Simulation summary

Ba4Ag3Si20 [Pm-3n] / r2SCAN / volume of the unit cell: 1160 Å³ / number of atoms in the cell: 54 / volume per atom: 21.48 Å³
ZrIrSb [F-43m] / PBE / cell volume: 257.2 Å³ / number of atoms in the cell: 12 / volume per atom: 21.43 Å³
CuGePSe [#160] / PET-OMAD-S (machine-learned potential) / unit cell volume (hexagonal axes): 240.8 Å³ / number of formula units Z: 3 / volume per atom: 20.06 Å³
Rh6Pd2Zn6Te (rhodium palladium zinc telluride) [#115] / r2SCAN / cell volume V: 217.5 Å³ / number of formula units Z: 1
HfTiSi4 [Amm2] / PBE / unit cell volume: 185.0 Å³ / number of atoms in the cell: 12
Cu2ScAlSe4 (copper scandium aluminum selenide) [#121] / PET-OMat-S (machine-learned potential) / conventional cell volume: 373.5 Å³ / number of formula units Z: 2 / volume per atom: 23.34 Å³
W3H8 [Cmmm] / PBE / cell volume V: 182.7 Å³ / number of atoms in the cell: 22 / volume per atom: 8.305 Å³
RuRhCuGe [F-43m] / r2SCAN / volume of the unit cell (Z = 4): 208.5 Å³